{"formula": "MgGa2SnAs4", "sg": "I-42m", "xc": "G0W0 from r2SCAN, with spin-orbit coupling where it matters, at 300 K", "density-of-states mass of the holes by G0W0 [mₑ]": 0.50}
{"formula": "SrPb4SeS4", "sg": "I4/m", "case": "start: r²SCAN, carriers: holes", "xc": "G0W0 from r2SCAN, with spin-orbit coupling where it matters, at 300 K", "density-of-states mass of the holes by G0W0 [mₑ]": 2.15}